formula, symmetry, method, result
tetragonal CuAuGa2S4, I-4, r²SCAN, unit cell volume (16 atoms) 317.4 Å³
orthorhombic Li2SOH2, Pmn2_1, r²SCAN, unit cell volume (12 atoms) 132.2 Å³
tetragonal CaZn2AlSi, I-4m2, r²SCAN, unit cell volume (10 atoms) 181.3 Å³
tetragonal Ga4As3Sb, P-4m2, r²SCAN, volume of the unit cell 193.7 Å³; number of formula units Z 1
triclinic MgGaAlS2Te2, P1, r²SCAN, cell volume (7 atoms) 191.9 Å³
tetragonal Mg3CdN2O, P4/mmm, TM, volume of the conventional unit cell (7 atoms) 82.16 Å³
tetragonal MoPt2Zn, P4/mmm, HSE, cell volume 58.50 Å³; number of atoms in the cell 4; volume per atom 14.63 Å³
rhombohedral SnGeSc2S5, R3m, optB88-vdW, "unit cell volume (hexagonal axes, 27 atoms) 621.3 Å³"
rhombohedral NiAgCu2, R3m, MACE-MPA-0 (machine-learned potential), conventional cell volume (hexagonal axes) 160.4 Å³; number of atoms in the cell 12; volume per atom 13.37 Å³
tetragonal Li2ZnCdAs2, P-4m2, GGA-PBEsol, unit cell volume 111.4 Å³; number of formula units Z 1
Zn2PI, R3m, PBE+D3(BJ), unit cell volume (hexagonal axes) 302.0 Å³; number of atoms in the cell 12; volume per atom 25.16 Å³
tetragonal Cd2SnSiAs4, I-42m, LDA, unit-cell volume (16 atoms) 403.2 Å³
trigonal MgCd2HgTe4, P3m1, r2SCAN-L, unit cell volume 281.5 Å³; number of formula units Z 1
KCN, P1, r²SCAN, conventional cell volume 265.4 Å³; number of formula units Z 4
LN-type ZnSnO3, -, GGA-PBEsol, unit cell volume (hexagonal axes) 338.0 Å³; number of formula units Z 6
orthorhombic Sc3InN4, Fmmm, SevenNet-l3i5 (machine-learned potential), unit-cell volume 764.7 Å³; number of formula units Z 8